Computed values

We ran DFT (LDA) on α-TiCl₃ and found that its net magnetisation is 1.00 μB per formula unit.